Formula  Symmetry  Functional  Result
trigonal SrZr(AsO4)2  No. 164  HSE06  computed smallest direct gap 5.45 eV; computed energy gap including spin-orbit interaction 5.35 eV
rhombohedral CuSiP  No. 160  HSE06  computed smallest direct gap 1.94 eV; density 3.47 g/cc; ΔE vs. competing phases 161 meV atom⁻¹
AlS  R-3m  HSE06  computed smallest direct gap 3.26 eV
tetragonal Cs2TaI2Cl4  No. 139  HSE06  computed smallest direct gap 1.21 eV